DFT results

compound & symmetry & system & theory & energy of cleavage [J/m2] \\
\hline
V₂CS₂ & No. 164 & 2D form, 1-layer-thick film & r²SCAN+D3(BJ) & 0.54 \\
WMo₂S₆ & No. 8 & 2D form, 4-layer-thick film & SevenNet-l3i5+D3(BJ) (machine-learned potential) & 0.57 \\
Ta3WSe8 & Cm & sheet, 2 layers & r²SCAN+D3(BJ) & 0.49 \\
PtOF2 & Pca21 & sheet, 1 layer & HSE06+D3 & 0.23 \\
Hf₃S₄SeTe & No. 8 & 2D form, 1-layer-thick film & r²SCAN+D3(BJ)-ATM & 0.24 \\
Ga2SeS & Pm & sheet, 2 layers & r²SCAN+D3(BJ) & 0.27 \\
HgTeCl & No. 2 & 2D form, 3-layer-thick film & r²SCAN+D3(BJ) & 0.41 \\
SnI₂O₆F₂ & No. 4 & 2D form, 1-layer-thick film & r²SCAN+D3(BJ) & 0.43 \\
SbVS₄ & No. 10 & 2D form, 3-layer-thick film & r²SCAN+D3(BJ) & 0.34 \\
SiSe & No. 36 & 2D form, 3-layer-thick film & rVV10 & 0.37 \\
Mo₂S₂SeTe & No. 6 & 2D form, 4-layer-thick film & MACE-MPA-0+D3(BJ) (machine-learned potential) & 0.57 \\
LaFAt₂ & No. 160 & 2D form, 3-layer-thick film & r²SCAN+D3(BJ) & 0.25 \\
Ge3AsP2 & C2/m & sheet, 2 layers & MACE-MPA-0+D3(BJ) (machine-learned potential) & 0.54 \\
RhMn₃Te₈ & No. 166 & 2D form, 1-layer-thick film & r²SCAN+rVV10 & 0.38 \\
PdSnSe4 & C2/m & sheet, 1 layer & HSE06+D3 & 0.31 \\
ZrSnS4 & P21/m & sheet, 1 layer & r²SCAN+D3(BJ) & 0.31 \\